Calculated properties

With r²SCAN+rVV10, we obtain for K2Ce2MgSe6 in C2/m an electrons per atom (filled shells, K 3p) of 6.0, a band centre from the valence band top (filled shells, K 3p) of -12.80 eV, an electrons per atom (filled shells, Ce 5d) of 2.1, an electrons per atom (filled shells, Ce 4f) of 1.0, a band centre from the valence band top (filled shells, Ce 4f) of -0.38 eV and an electrons per atom (filled shells, Se 4p) of 4.7.
Calculations on ZnGePAs in R3m with PBEsol yield an elastic constant C33 of 132.7 GPa, an elastic constant C44 of 31.95 GPa, a Poisson's ratio (Hill average) of 0.276, a longitudinal speed of sound in a polycrystal of 5.003 km/s, a transverse speed of sound in a polycrystal of 2.784 km/s and an elastic Debye temperature of 333.8 K.
Calculations on ordered Na0.5Li0.5NbTe2 in P-3m1 (on the lattice of NaLiNb2Se4) with PBEsol+DMFT yield a largest lasting moment of a d shell in the paramagnet of 0.022 μB and a largest instantaneous moment of a d shell of 1.734 μB.
Calculations on C20H32CdN4O6S2 in P-1 with r²SCAN+rVV10 shifted to the HSE06 gap yield a refractive index at long wavelengths of 1.73, an electronic permittivity of 2.98, a refractive index at 589 nm of 1.77, a birefringence at long wavelengths of 0.255, a birefringence at 589 nm of 0.311 and a Abbe number of 24.